Calculated properties

trigonal Pd$_{5}$C$_{3}$Bi [P$\bar{3}$m1, trigonal] | r2SCAN meta-GGA | total spin moment per formula unit 0.00 μB
tetragonal Cu$_{5}$Co$_{3}$ [P4/nmm, tetragonal] | r2SCAN meta-GGA (remark: the magnetic order is undecided) | total spin moment per formula unit 5.49 μB
orthorhombic TiZnCuCsSe$_{4}$ [Ama2, orthorhombic] | HSEsol | total spin moment per formula unit 0.00 μB
orthorhombic BiCd$_{2}$O$_{6}$P [P2$_{1}$2$_{1}$2$_{1}$, orthorhombic] | r2SCAN meta-GGA | total spin moment per formula unit 0.00 μB
rhombohedral Mn$_{2}$AcLiH$_{8}$ [R$\bar{3}$, rhombohedral] | r2SCAN meta-GGA | total spin moment per formula unit 0.00 μB
tetragonal Co$_{2}$Zn$_{2}$N [P4/mmm, tetragonal] | vdW-DF2 (remark: other calculations of this phase find no net moment) | total spin moment per formula unit 1.29 μB
monoclinic Ni$_{6}$FeMn$_{2}$ [C2/m, monoclinic] | r2SCAN meta-GGA (remark: another spin order may be lower) | total spin moment per formula unit 14.61 μB
cubic MoAs$_{2}$ [Pa$\bar{3}$, cubic] | optB88-vdW (remark: another spin order may be lower) | total spin moment per formula unit 1.98 μB
monoclinic CoVAs [P2$_{1}$/m, monoclinic] | r2SCAN meta-GGA | total spin moment per formula unit 0.00 μB
tetragonal PbHf [P4/nmm, tetragonal] | GGA-PBEsol | total spin moment per formula unit 0.00 μB
MnCo4Al2In [Pmmm] | WC (remark: another spin order may be lower) | total spin moment per formula unit 4.55 μB
orthorhombic NbCdO$_{3}$Cl [Pnma, orthorhombic] | r2SCAN+rVV10 | total spin moment per formula unit 0.00 μB
orthorhombic La$_{2}$SeS$_{2}$ [Pnma, orthorhombic] | r2SCAN+D4 | total spin moment per formula unit 0.00 μB
trigonal Ga$_{2}$HgTe$_{2}$ [P$\bar{3}$m1, trigonal] | r2SCAN+rVV10 | total spin moment per formula unit 0.00 μB
Cr4PbO8 [R-3m] | r2SCAN meta-GGA (remark: another spin order may be lower) | total spin moment per formula unit 10.00 μB
cubic InMn$_{3}$N [Pm$\bar{3}$m, cubic] | GGA-PBEsol | total spin moment per formula unit 3.27 μB
hexagonal PdMg$_{2}$ [P6$_{2}$22, hexagonal] | r2SCAN meta-GGA | total spin moment per formula unit 0.00 μB
CoSeBr [Pmmn] | r2SCAN+rVV10 (remark: the magnetic order is undecided) | total spin moment per formula unit 0.02 μB
Hf2Tl3BBi2 [P-3m1] | r2SCAN+rVV10 | total spin moment per formula unit 0.00 μB
ZnIn2Te4 [I-4] | r2SCAN+rVV10 | total spin moment per formula unit 0.00 μB
rhombohedral CrCaCl$_{6}$ [R$\bar{3}$, rhombohedral] | GGA-PBEsol (remark: another spin order may be lower) | total spin moment per formula unit 2.0 μB
tetragonal CdAc$_{2}$BaO$_{5}$ [I4/mcm, tetragonal] | r2SCAN meta-GGA | total spin moment per formula unit 0.00 μB
TiBe12 [I4/mmm] | PBE+D3 | total spin moment per formula unit 0.00 μB
trigonal VInCsCl$_{6}$ [P312, trigonal] | TASK (remark: not the ground state) | total spin moment per formula unit 3.00 μB